Simulation summary

Q: What does PBEsol give for Cs1 K1 Pb1 Zn1 [Ama2]?
A: The formation energy is -0.10 eV/atom.

Q: What does r²SCAN+rVV10 give for Fm-3m KCl(100) on P42/mnm SnO2(100)?
A: The work of separation is 0.319 J/m², the shortest distance across is 2.62 Å and the interface dipole is -1.82 eV.

Q: What does r²SCAN+rVV10 give for the Ni(111)/CaMoO4(112) interface (remark: this method failed a lab check: a work of adhesion's change between two substrates)?
A: The work of separation is 0.98 J/m², the work of adhesion (at most twice the metal's surface energy) is 0.98 J/m² and the contact angle is 127 degrees.

Q: What does r²SCAN give for O12 Rb2 Te1 W3 [P31c]?
A: The rms displacement at 298 K (O, c) is 0.117 Å and the rms displacement at 298 K (O, perpendicular to c) is 0.107 Å.

Task: estimate the r²SCAN+rVV10 result for Bi1 In1 Sn2 [Pmmn].
Answer: interband ε2 (0.5 eV) 158, interband ε2 (0.75 eV) 79, interband ε2 (1 eV) 50, interband ε2 (1.25 eV) 47, interband ε2 (1.5 eV) 52 and interband ε2 (2 eV) 29

Task: estimate the r²SCAN+rVV10 result for Ag2 Se2 Sr1 [P-3m1].
Answer: gap slope with pressure 24.6 meV/GPa, calculated gap slope with log volume -1.38 eV, calculated least direct gap slope with log volume -1.38 eV and hydrostatic bulk modulus 56.1 GPa

Q: What does r²SCAN give for B2 Hf1 Ni5 [Immm] (remark: metallic, and in good metals electrons carry most of the heat)?
A: The bulk over shear modulus is 2.09, the longitudinal sound speed is 6.36 km/s, the transverse sound speed is 3.44 km/s, the mean sound speed is 3.83 km/s, the Debye temperature is 524 K and the minimum lattice thermal conductivity is 1.6 W/(m K).

Q: What does r²SCAN+rVV10 give for monolayer Bi2Te3 on TiC(100)?
A: The unrelaxed work of separation is 0.429 J/m², the spacing is 3.08 Å, the work function of the contact is 4.61 eV and the change of vacuum level on adding the sheet is -0.0314 eV.

Q: What does r²SCAN+rVV10 give for ZnIn4P4S [R3m]?
A: The shear modulus is 33 GPa and the Young's modulus is 85 GPa.

Q: What does r²SCAN+rVV10 give for CsEuAt3 [Cmcm]?
A: The energy above hull is 0.0 meV/atom, the density is 6.23 g/cm³ and the formation energy with spin-orbit coupling is -1.476 eV/atom.

Task: estimate the r²SCAN result for Ge1 Mn1 V2 [Ama2].
Answer: plasma frequency 2.18 eV, rms Fermi velocity 2.50 ×10⁵ m/s, resistivity times mean free path 28.1 ×10⁻¹⁶ Ω m², lowest plasma frequency 1.99 eV, highest plasma frequency 2.48 eV and resistivity times mean free path along best axis 24.6 ×10⁻¹⁶ Ω m²

Task: estimate the r²SCAN+D3(BJ) result for ordered PtS0.75Se1.25 [P3m1] (+2% biaxial strain in the (0001) plane).
Answer: volume 19.9 Å³/atom

Task: estimate the r²SCAN result for Ga1 H1 Ra1 Si1 [P3m1].
Answer: hole mass (in the ab plane) 0.51 m_e and hole mass (along c) 1.9 m_e

Task: estimate the r²SCAN+D3(BJ) result for zirconium(IV) molybdate (ZrMo2O8) [P-3m1] (remark: doubtful).
Answer: lattice constant c 5.696 Å

Task: estimate the r²SCAN+rVV10 result for La1 Na1 Se2 [R-3m].
Answer: calculated band gap 2.44 eV

Task: estimate the SG4 result for N2 Zn2 Zr1 [P-3m1] (on the lattice of Mg2ZrN2).
Answer: density of states within about 0.2 eV of the Fermi level 0.126 states/eV per atom